Computed values

r2SCAN meta-GGA gives La3Sn [Pm-3m] a unit cell volume (Z = 1) of 128.6 Å³ and a volume per atom of 32.16 Å³.

GGA-PBEsol predicts that Ca4N4SeS [C2] has a unit cell volume of 348.1 Å³ and a number of formula units Z of 2.